Pd2Te3Se [C2/m] by r2SCAN+rVV10 -> perceptual lightness L* 82, CIELAB a* 0.00, b* value -1, CIE 1976 a,b chroma 1
ThTl [Pbcm] by r2SCAN meta-GGA -> perceptual lightness L* 82, CIELAB a* 0.00, b* value 4, CIE 1976 a,b chroma 4
tetragonal LiRhP [P4/nmm, No. 129] by r2SCAN meta-GGA -> perceptual lightness L* 67, CIELAB a* -4, b* value -11, CIE 1976 a,b chroma 12
monoclinic Hf4BTe5 [C2/m, No. 12] by r2SCAN+rVV10 -> perceptual lightness L* 65, CIELAB a* 4, b* value 2, CIE 1976 a,b chroma 4
tetragonal Y4MgS5 [I4/m, No. 87] by r2SCAN meta-GGA -> perceptual lightness L* 82, CIELAB a* -3, b* value 34, CIE 1976 a,b chroma 34
ThGeS [I4/mmm] by r2SCAN meta-GGA -> perceptual lightness L* 68, CIELAB a* 0.00, b* value 1, CIE 1976 a,b chroma 1
orthorhombic Nb12CuAl3 [Pmmm, No. 47] by r2SCAN meta-GGA -> perceptual lightness L* 82, CIELAB a* 2, b* value 3, CIE 1976 a,b chroma 3
damiaoite (PtIn2) by r2SCAN meta-GGA -> perceptual lightness L* 83, CIELAB a* 7, b* value 28, CIE 1976 a,b chroma 29
SrRuZn3 [C2/m] by r2SCAN meta-GGA -> perceptual lightness L* 76, CIELAB a* 0.00, b* value 1, CIE 1976 a,b chroma 1
La4MgAg5 [P4/mmm] by r2SCAN meta-GGA -> perceptual lightness L* 81, CIELAB a* 0.00, b* value 7, CIE 1976 a,b chroma 7
tetragonal AgIn5 [P4/mmm, No. 123] by r2SCAN meta-GGA -> perceptual lightness L* 96, CIELAB a* 0.00, b* value 0.00, CIE 1976 a,b chroma 0.00
tetragonal BaMg4Zn4 [P42/nmc, No. 137] by r2SCAN meta-GGA -> perceptual lightness L* 85, CIELAB a* 0.00, b* value -3, CIE 1976 a,b chroma 3
orthorhombic LaIrIn2 [Cmcm, No. 63] by r2SCAN meta-GGA -> perceptual lightness L* 76, CIELAB a* 0.00, b* value 0.00, CIE 1976 a,b chroma 1
tetragonal SrPdZnGe2 [I-4m2, No. 119] by r2SCAN meta-GGA -> perceptual lightness L* 70, CIELAB a* 1, b* value -9, CIE 1976 a,b chroma 10
rhombohedral La3Rh7Pd2 [R-3m, No. 166] by r2SCAN meta-GGA -> perceptual lightness L* 82, CIELAB a* 1, b* value 4, CIE 1976 a,b chroma 4
rhombohedral BiCoSe2 [R-3m, No. 166] by r2SCAN meta-GGA -> perceptual lightness L* 77, CIELAB a* -4, b* value 0.00, CIE 1976 a,b chroma 4
hexagonal Ti3RhPdIn3 [P-6, No. 174] by r2SCAN meta-GGA -> perceptual lightness L* 78, CIELAB a* -2, b* value 5, CIE 1976 a,b chroma 6
orthorhombic Cu4Au4Zn3 [Immm, No. 71] by r2SCAN meta-GGA -> perceptual lightness L* 90, CIELAB a* 1, b* value 20, CIE 1976 a,b chroma 20
orthorhombic Nb3RuIr2 [Cmmm, No. 65] by r2SCAN meta-GGA -> perceptual lightness L* 82, CIELAB a* -2, b* value -3, CIE 1976 a,b chroma 4
tetragonal YNi2GeSi [I4mm, No. 107] by r2SCAN meta-GGA -> perceptual lightness L* 68, CIELAB a* 4, b* value -1, CIE 1976 a,b chroma 4
tetragonal YHf2Ir2 [I4/mmm, No. 139] by r2SCAN meta-GGA -> perceptual lightness L* 73, CIELAB a* 2, b* value 7, CIE 1976 a,b chroma 7
MgPt [P4/mmm] by r2SCAN meta-GGA -> perceptual lightness L* 83, CIELAB a* 1, b* value 1, CIE 1976 a,b chroma 2
Pd7InSe2 [I4/mmm] by r2SCAN meta-GGA -> perceptual lightness L* 80, CIELAB a* 1, b* value 3, CIE 1976 a,b chroma 3
trigonal Ti3NbAl2C2 [P3m1, No. 156] by r2SCAN meta-GGA -> perceptual lightness L* 72, CIELAB a* 3, b* value -4, CIE 1976 a,b chroma 5